DFT-r2SCAN predicts that MgAg₃Zn₄ in Immm, #71 has an orbital-resolved DOS at EF for Ag 4d (eV⁻¹ per Ag atom) of 0.033 and an orbital-resolved DOS at EF for Zn 3d (eV⁻¹ per Zn atom) of 0.004.